DFT results

DFT (r2SCAN) run on HfPt9In2 intermetallic (space group #123) finished: unscreened plasma frequency = 3.59 eV, Fermi velocity vF (rms) = 3.70 ×10⁵ m/s, ρλ = 15.7 ×10⁻¹⁶ Ω m², minimum plasma energy ħω_p = 3.41 eV, max. plasma freq. = 3.68 eV, best-axis ρλ = 14.9 ×10⁻¹⁶ Ω m²
DFT (r2SCAN) run on Ta5Ir4Pd intermetallic (space group #123) finished: Im ε_inter at ħω = 0.5 eV = 67, Im ε_inter at ħω = 0.75 eV = 39, Im ε_inter at ħω = 1 eV = 22, Im ε_inter at ħω = 1.25 eV = 16, Im ε_inter at ħω = 1.5 eV = 14, Im ε_inter at ħω = 2 eV = 15
DFT (r2SCAN) run on calcium ruthenium phosphide (Ca2RuP4) (space group #61) finished: Vzz(Ca) = 1.68 ×10²¹ V/m², EFG asymmetry parameter η at the Ca site = 0.60, Ca NQCC (absolute value) = 1.66 MHz, frequency of the uppermost Ca NQR line = 0.342 MHz, Vzz(Ru) = 12.0 ×10²¹ V/m², EFG asymmetry parameter η at the Ru site = 0.14
PET-OMAD-S (machine-learned potential) run on LiICl2 (space group #194), P = 1 GPa finished: V/N = 24.4 Å3/atom
hybrid DFT (HSE06) run on rubidium magnesium arsenide (Rb2Mg5As4) (space group #63), Al_Mg defect, at (x, y, z) = (0.14, 0.37, 0.25), Wyckoff 8g (remark: further charges may be stable) finished: transition level ε(0/1+) measured from the VBM = 2.09 eV, transition level ε(0/1+) measured down from the CBM = 0.02 eV
DFT (r2SCAN) run on hafnium niobium carbide (HfNbC2) (space group #166), (10-14) surface finished: electron work function = 3.57 eV
r2SCAN+rVV10 run on Sr2AuBi2 intermetallic (space group #12) finished: CIELAB lightness = 73, CIELAB a* = -1, CIE 1976 b* coordinate = 0.00, chroma in the CIE L*a*b* colour space = 1
BLYP run on molybdenum nitride (MoN2) (space group #227) finished: min. optical phonon freq. at Γ (imag. as negative) = 76.74 cm-1
r2SCAN+U shifted to the HSE06 gap run on olivine Mn2GeO4 finished: a-axis refractive index at 589 nm = 1.87, refractive index nb at 589 nm = 1.90, refractive index n in the crystallographic c direction at λ = 589 nm = 1.94; vs experiment: Mn2GeO4 (high-pressure form, orthorhombic, Pbam): refractive index 2.04 (mean index)
DFT (r2SCAN) run on tungsten aluminum germanide (WAlGe) (space group #43) finished: Vzz(W) = -14.2 ×10²¹ V/m², EFG asymmetry parameter η at the W site = 0.29, Vzz(Al) = -2.63 ×10²¹ V/m², EFG asymmetry parameter η at the Al site = 0.19, Al NQCC (absolute value) = 9.33 MHz, frequency of the uppermost Al NQR line = 2.78 MHz
DFT (r2SCAN) run on Cd4Se2STe (space group #6) finished: directional harmonic mean hole mass ⟨1/mh*⟩⁻¹ = 0.275 m_e, maximum zone-centre vibrational frequency of the computational cell = 254.9 cm-1, enthalpy of mixing ΔH_mix from the Pm end members Cd4Se3Te and Cd4S3Te = 5.367 meV atom⁻¹
HSE06+SOC run on CsCOF3 (space group #14), electron transport finished: absolute Seebeck coefficient S(T = 900 K) at doping level N = 1e+18 cm⁻³ = -557 uV/K, absolute Seebeck coefficient S(T = 900 K) at doping level N = 1e+19 cm⁻³ = -360 uV/K, absolute Seebeck coefficient S(T = 900 K) at doping level N = 1e+20 cm⁻³ = -175 uV/K